{"compound": "CuCe₂LiO₂Te₂", "space_group": "No. 115", "method": "DFT-r2SCAN", "effective mass of conduction electrons within the a–b plane [m_e]": 3.6}
{"compound": "Cs2WOF5", "space_group": "I4mm", "method": "r2SCAN+U", "effective mass of conduction electrons within the a–b plane [m_e]": 9.0, "m_e*[001] [m_e]": 9.8}
{"compound": "Bi₂Sr₄O", "space_group": "No. 11", "method": "r2SCAN+rVV10", "electron effective mass in a direction tilted 5 degrees from the c axis [m_e]": 0.20, "effective electron mass m*_e (⊥ to that direction) [m_e]": 0.11}
{"compound": "K4Sr2SnP4", "space_group": "Cc", "method": "r2SCAN+rVV10", "m_e* (10° from a*) [m_e]": 0.28, "electron mass parallel to the b-axis [m_e]": 0.32, "electron effective mass in a direction tilted 10 degrees from the c axis [m_e]": 0.39}
{"compound": "YPm₃Tl₄S₈", "space_group": "No. 166", "method": "r2SCAN+rVV10", "effective mass of conduction electrons within the a–b plane [m_e]": 0.76, "m_e*[001] [m_e]": 6.8}
{"compound": "Ca₂Cs₃Br₄Cl₃", "space_group": "No. 71", "method": "r2SCAN+rVV10", "electron mass parallel to the b-axis [m_e]": 0.39, "electron effective mass along the a axis [m_e]": 0.40, "m_e*[001] [m_e]": 0.50}
{"compound": "V4O5F7", "space_group": "P1", "method": "r2SCAN+U", "m_e* (33° from a*) [m_e]": 0.78, "electron effective mass in a direction tilted 31 degrees from the c axis [m_e]": 16}
{"compound": "GaZnON", "space_group": "No. 26", "method": "DFT-r2SCAN", "m_e*[001] [m_e]": 0.18, "electron mass parallel to the b-axis [m_e]": 0.19, "electron effective mass along the a axis [m_e]": 0.22}
{"compound": "MgCo2Mn4O12", "space_group": "C2", "method": "r2SCAN+U+rVV10", "electron mass parallel to the b-axis [m_e]": 1.9, "conduction-band effective mass at 14° from the a axis [m_e]": 1.9, "conduction-band effective mass at 14° from the normal to the (001) plane [m_e]": 2.7}
{"compound": "ErBi2O4Cl", "space_group": "P4/mmm", "method": "DFT-r2SCAN", "effective mass of conduction electrons within the a–b plane [m_e]": 0.25, "m_e*[001] [m_e]": 0.44}
{"compound": "ordered Rb₀.₅Na₀.₅TlBr₄", "space_group": "No. 82", "method": "r2SCAN+rVV10", "effective mass of conduction electrons within the a–b plane [m_e]": 0.44, "m_e*[001] [m_e]": 0.64}
{"compound": "SrBiO(BO3)", "space_group": "P21/c", "method": "DFT-r2SCAN", "m_e* (18° from a*) [m_e]": 0.82, "electron mass parallel to the b-axis [m_e]": 1.1, "electron effective mass in a direction tilted 18 degrees from the c axis [m_e]": 1.6}
{"compound": "BaMg₂P₂O₈", "space_group": "No. 147", "method": "DFT-r2SCAN", "effective mass of conduction electrons within the a–b plane [m_e]": 0.54, "m_e*[001] [m_e]": 0.56}
{"compound": "RbAsSe₃", "space_group": "No. 4", "method": "r2SCAN+rVV10", "m_e* (19° from a*) [m_e]": 0.36, "electron mass parallel to the b-axis [m_e]": 0.45, "electron effective mass in a direction tilted 19 degrees from the c axis [m_e]": 1.1}
{"compound": "monoclinic As₂Se₃", "space_group": "No. 14", "method": "r2SCAN+rVV10", "electron mass parallel to the b-axis [m_e]": 0.54, "conduction-band effective mass at 4° from the normal to the (001) plane [m_e]": 0.90, "conduction-band effective mass at 4° from the a axis [m_e]": 1.7, "expt.": "As2Se3 (phase not stated): electron mass 0.36 m_e"}
{"compound": "C₂₄H₂₈N₂", "space_group": "No. 2", "method": "r2SCAN+rVV10", "electron effective mass along a direction 11° from [101] [m_e]": 0.64, "conduction-band effective mass at 19° from the a axis [m_e]": 3.6, "m_e* at 8° from the (010) plane normal [m_e]": 9.0}
{"compound": "BaLaAgS3", "space_group": "C2/m", "method": "r2SCAN+rVV10", "m_e*[001] [m_e]": 0.39, "electron mass parallel to the b-axis [m_e]": 0.40, "effective electron mass along a* [m_e]": 1.1}
{"compound": "TlGdP₂O₈", "space_group": "No. 119", "method": "DFT-r2SCAN", "effective mass of conduction electrons within the a–b plane [m_e]": 0.48, "m_e*[001] [m_e]": 0.80}
{"compound": "C₅H₁₈N₂O₂₁Se₆V₃", "space_group": "No. 1", "method": "r2SCAN+U+rVV10", "m_e* along [110] [m_e]": 8.7}
{"compound": "TmCaKBr₆", "space_group": "No. 163", "method": "r2SCAN+rVV10", "effective mass of conduction electrons within the a–b plane [m_e]": 2.3, "m_e*[001] [m_e]": 8.2}
{"compound": "RbGeVBr₆", "space_group": "No. 149", "method": "r2SCAN+U+rVV10", "effective mass of conduction electrons within the a–b plane [m_e]": 4.0, "m_e*[001] [m_e]": 9.3}
{"compound": "NbLi₂O₃", "space_group": "No. 12", "method": "DFT-r2SCAN", "electron effective mass along a direction 2° from [101̄] [m_e]": 1.5, "electron effective mass along a direction 2° from [101] [m_e]": 2.3, "electron mass parallel to the b-axis [m_e]": 3.7}
{"compound": "Cu₂SrF₈", "space_group": "No. 97", "method": "DFT-r2SCAN", "effective mass of conduction electrons within the a–b plane [m_e]": 12, "m_e*[001] [m_e]": 3.9}
{"compound": "Au(SeO3)Cl", "space_group": "P-1", "method": "r2SCAN+rVV10", "conduction-band effective mass at 3° to the b direction [m_e]": 0.59, "electron effective mass along a direction 28° from [101̄] [m_e]": 1.8, "electron effective mass along a direction 24° from [101] [m_e]": 7.0}